Task: estimate the HSE06 result for an Y dopant on a Sn site (YSn) in Zn0.2Sn0.2O0.6 glass (arithmetic mean over sites) (remark: this method missed its lab check; a learned potential made the glass).
Answer: ε_vert(0→-1) − E_VBM 2.52 eV and EC − Et, vertical transition 0 → -1 0.01 eV

Task: estimate the HSE06 result for H in an interstitial position (H_{i}) in Sc0.4O0.6 glass (arithmetic mean over sites) (remark: this method missed its lab check; a learned potential made the glass).
Answer: ε_vert(0→+1) − E_VBM 3.28 eV, EC − Et, vertical transition 0 → +1 2.13 eV, ε_vert(-1→0) − E_VBM 0.25 eV and EC − Et, vertical transition -1 → 0 5.23 eV

Task: estimate the HSE06 result for an Au dopant on a Ta site (AuTa) in Ta0.2857O0.7143 glass (arithmetic mean over sites) (remark: this method missed its lab check; a learned potential made the glass).
Answer: ε_vert(-4→-3) − E_VBM 1.33 eV and EC − Et, vertical transition -4 → -3 3.56 eV

Q: What does HSE06 give for K in an interstitial position (K_{i}) in Te0.3333O0.6667 glass (arithmetic mean over sites) (remark: this method missed its lab check; a learned potential made the glass; only 3 of 6 sites gave a value)?
A: The ε_vert(0→+1) − E_VBM is 0.56 eV and the EC − Et, vertical transition 0 → +1 is 3.39 eV.

Task: estimate the HSE06 result for a Gd dopant on a La site (GdLa) in La0.1818Si0.1818O0.6364 glass (arithmetic mean over sites) (remark: this method missed its lab check; a learned potential made the glass).
Answer: ε_vert(+1→0) − E_VBM 2.60 eV and EC − Et, vertical transition +1 → 0 3.34 eV

Task: estimate the HSE06 result for a Ga dopant on a La site (GaLa) in La0.2Al0.2O0.6 glass (arithmetic mean over sites) (remark: this method missed its lab check; a learned potential made the glass).
Answer: ε_vert(-1→0) − E_VBM 1.90 eV, EC − Et, vertical transition -1 → 0 3.37 eV, ε_vert(-1→-2) − E_VBM 5.13 eV, EC − Et, vertical transition -1 → -2 0.14 eV, ε_vert(-2→-1) − E_VBM 1.72 eV and EC − Et, vertical transition -2 → -1 3.55 eV

Task: estimate the HSE06 result for a Tl dopant on a Si site (TlSi) in Si0.4N0.4O0.2 glass (arithmetic mean over sites) (remark: this method missed its lab check in oxides; a learned potential made the glass).
Answer: ε_vert(0→-1) − E_VBM 2.12 eV, EC − Et, vertical transition 0 → -1 2.65 eV, ε_vert(-2→-1) − E_VBM 1.76 eV and EC − Et, vertical transition -2 → -1 2.95 eV

Task: estimate the HSE06 result for H in an interstitial position (H_{i}) in Sr0.2Ti0.2O0.6 glass (arithmetic mean over sites) (remark: this method missed its lab check; a learned potential made the glass; only 3 of 6 sites gave a value).
Answer: ε_vert(0→+1) − E_VBM 2.45 eV and EC − Et, vertical transition 0 → +1 2.47 eV